DFT results

compound; space group; functional; result
La2RhPt3P4; #115; r²SCAN; "5d-projected electron count per Pt site in the occupied bands 8.8; occupied Pt 5d band center relative to the Fermi level -4.48 eV; 3p-projected electron count per P site in the occupied bands 3.5; occupied P 3p band center relative to the Fermi level -4.72 eV"
Sc4SiPSe2; #10; r²SCAN; "3d-projected electron count per Sc site in the occupied bands 1.8; occupied Sc 3d band center relative to the Fermi level -3.00 eV; 3p-projected electron count per Si site in the occupied bands 3.4; occupied Si 3p band center relative to the Fermi level -2.09 eV; 3p-projected electron count per P site in the occupied bands 4.1; occupied P 3p band center relative to the Fermi level -3.37 eV"
La2FeAgN; #123; r²SCAN; "4d-projected electron count per Ag site in the occupied bands 9.7; occupied Ag 4d band center relative to the Fermi level -5.24 eV; 2p-projected electron count per N site in the occupied bands 4.1; occupied N 2p band center relative to the Fermi level -4.25 eV"
C5H8S2; #14; r2SCAN+rVV10; "2p-projected electron count per C site in the occupied bands 3.1; 1s-projected electron count per H site in the occupied bands 0.6; normalized first moment of the occupied H 1s projected density of states about the VBM -5.61 eV; 3p-projected electron count per S site in the occupied bands 4.1; normalized first moment of the occupied S 3p projected density of states about the VBM -2.29 eV"
Ba2CdReO6; #225; r²SCAN; "5p-projected electron count per Ba site in the occupied bands 5.9; normalized first moment of the occupied Ba 5p projected density of states about the VBM -13.13 eV; 4d-projected electron count per Cd site in the occupied bands 9.9; normalized first moment of the occupied Cd 4d projected density of states about the VBM -8.71 eV; 5d-projected electron count per Re site in the occupied bands 4.0; normalized first moment of the occupied Re 5d projected density of states about the VBM -6.20 eV"
Ca3Ni6RuB2; R-3m; r²SCAN; "3d-projected electron count per Ni site in the occupied bands 8.9; occupied Ni 3d band center relative to the Fermi level -2.01 eV; 4d-projected electron count per Ru site in the occupied bands 7.9; occupied Ru 4d band center relative to the Fermi level -1.51 eV; 2p-projected electron count per B site in the occupied bands 2.8; occupied B 2p band center relative to the Fermi level -4.23 eV"
Ba2NiRh2; #71; r²SCAN; "5p-projected electron count per Ba site in the occupied bands 5.9; occupied Ba 5p band center relative to the Fermi level -13.63 eV; 3d-projected electron count per Ni site in the occupied bands 8.9; occupied Ni 3d band center relative to the Fermi level -1.34 eV; 4d-projected electron count per Rh site in the occupied bands 8.7; occupied Rh 4d band center relative to the Fermi level -2.07 eV"
Ba8Sr2Au; #12; r²SCAN; "5p-projected electron count per Ba site in the occupied bands 6.0; occupied Ba 5p band center relative to the Fermi level -14.72 eV; 5d-projected electron count per Au site in the occupied bands 9.8; occupied Au 5d band center relative to the Fermi level -4.97 eV"
Ca11Al14O32; C2; r²SCAN; "3p-projected electron count per Al site in the occupied bands 0.7; normalized first moment of the occupied Al 3p projected density of states about the VBM -2.98 eV; 2p-projected electron count per O site in the occupied bands 5.3; normalized first moment of the occupied O 2p projected density of states about the VBM -1.99 eV"
La2Pt4SbAs3; #115; r²SCAN; "5d-projected electron count per La site in the occupied bands 2.1; occupied La 5d band center relative to the Fermi level -3.00 eV; 4f-projected electron count per La site in the occupied bands 0.2; occupied La 4f band center relative to the Fermi level -2.04 eV; 5d-projected electron count per Pt site in the occupied bands 8.9; occupied Pt 5d band center relative to the Fermi level -3.81 eV"
Cu2Mn3V(PO4)6; #1; r2SCAN+U; "3p-projected electron count per P site in the occupied bands 1.0; normalized first moment of the occupied P 3p projected density of states about the VBM -5.95 eV; 2p-projected electron count per O site in the occupied bands 5.0; normalized first moment of the occupied O 2p projected density of states about the VBM -3.79 eV"
ScAlSn; #63; r²SCAN; "3d-projected electron count per Sc site in the occupied bands 1.9; occupied Sc 3d band center relative to the Fermi level -1.80 eV; 3p-projected electron count per Al site in the occupied bands 2.2; occupied Al 3p band center relative to the Fermi level -3.80 eV; 5s-projected electron count per Sn site in the occupied bands 1.3; occupied Sn 5s band center relative to the Fermi level -7.66 eV"